First-principles data

Formula; Space group; Functional; Remark; Result
cerium nickel bismuth hydride CeNiBiH₂; P6₃/mmc; r2SCAN; -; "unit cell volume 150.7 Å³; number of atoms in the cell 10; volume per atom 15.07 Å³"
CaZrZnGa intermetallic; F4̄3m; SCAN+rVV10; -; "unit cell volume 325.6 Å³; number of formula units Z 4"
Ta₅V intermetallic; Cmmm; r2SCAN; -; "unit cell volume 209.9 Å³; number of atoms in the cell 12; volume per atom 17.49 Å³"
zirconium platinum silicide ZrPt₂Si₂; I4/mmm; LDA; -; "unit cell volume (Z = 2) 155.1 Å³; volume per atom 15.51 Å³"
Hf₂Se₃S; Cm; PET-OMat-S+D3(BJ) (machine-learned potential); -; "unit cell volume 284.3 Å³; number of atoms in the cell 12"
Pd₆GeSi₂; P6̄2m; rVV10; -; unit cell volume (Z = 1) 135.9 Å³
scandium hafnium antimonide ScHfSb; P4/nmm; r2SCAN+rVV10; -; unit cell volume (Z = 2) 135.5 Å³
lithium barium gold antimonide LiBaAuSb₂; P4/nmm; PBE; -; "unit cell volume 266.3 Å³; number of formula units Z 2"
zirconium copper arsenide ZrCu₂As₂; P3̄m1; r2SCAN; -; "unit cell volume 85.60 Å³; number of formula units Z 1; volume per atom 17.12 Å³"
InSeS; P2₁/c; PBEsol; -; "unit cell volume 307.3 Å³; number of atoms in the cell 12"
Li₂PbSn intermetallic; F4̄3m; SevenNet-0 (machine-learned potential); -; unit cell volume (Z = 4) 385.4 Å³
alpha-beryllium sulfate; -; HSE06; -; "unit cell volume (12 atoms) 144.2 Å³; volume per atom 12.02 Å³"
Hg₂Cd₃Zn₅Se₂Te₈; Pm; Stillinger-Weber (force field); -; "unit cell volume 594.8 Å³; number of formula units Z 1"
Ru2CuAl3; P2/m; r2SCAN; -; unit cell volume (6 atoms) 78.64 Å³
Hf3SnS8; P2/m; PBE+D3(BJ); -; "unit cell volume (12 atoms) 263.6 Å³; volume per atom 21.96 Å³"
calcium platinum hydride Ca₉Pt₆H; R3̄; r2SCAN; -; unit cell volume (hexagonal axes, 48 atoms) 1107 Å³
Pa₂N₂Te; P3̄m1; r2SCAN+rVV10; -; "unit cell volume (Z = 1) 97.90 Å³; volume per atom 19.58 Å³"
iron lead silicide FePbSi; Ima2; MACE-MPA-0 (machine-learned potential); not the ground state; "unit cell volume 207.4 Å³; number of formula units Z 4; volume per atom 17.28 Å³"
thallium copper zirconium sulfide TlCuZrS₃; Cmcm; r2SCAN; -; unit cell volume (Z = 4) 520.8 Å³
MgCdSSe; P3m1; WC; -; "unit cell volume 101.4 Å³; number of formula units Z 1"
Mn₇Co intermetallic; Im3̄m; r2SCAN; -; unit cell volume (Z = 2) 223.7 Å³
NbCuAg intermetallic; P6₃/mmc; r2SCAN; -; "unit cell volume 91.87 Å³; number of formula units Z 2"
lead titanium nitride PbTiN₂; P4/nmm; CHGNet 0.3.0 (machine-learned potential); -; "unit cell volume 118.0 Å³; number of atoms in the cell 8; volume per atom 14.75 Å³"
S; Pm-3m; AM05; -; unit cell volume (1 atom) 16.32 Å³
Bi₂Hg₃S₂Cl₈; C2/m; MACE-MPA-0+D3(BJ) (machine-learned potential); -; unit cell volume (Z = 2) 803.0 Å³
potassium thorium tantalum nitride KThTa₂N₅; P4/mmm; r2SCAN; -; "unit cell volume (Z = 1) 127.6 Å³; volume per atom 14.18 Å³"
AgSeO₃; P2₁/m; r2SCAN; -; unit cell volume (Z = 4) 249.1 Å³
NaLi₃Bi₂ intermetallic; P6₃/mmc; r2SCAN; -; "unit cell volume 279.8 Å³; number of atoms in the cell 12"
sodium calcium tantalum oxide NaCa₄Ta₃O₁₂; Im3̄m; HSE06; -; unit cell volume (40 atoms) 517.3 Å³
Bi₂Se₂Te; Immm; GAM; -; "unit cell volume 382.3 Å³; number of formula units Z 2"
Ta₂RuTiPb₄O₁₂; I4/mmm; r2SCAN; -; "unit cell volume (Z = 2) 515.0 Å³; volume per atom 12.87 Å³"
barium calcium tin telluride Ba₂CaSnTe₄; Pmc2₁; HSE06; -; "unit cell volume 614.4 Å³; number of formula units Z 2; volume per atom 38.40 Å³"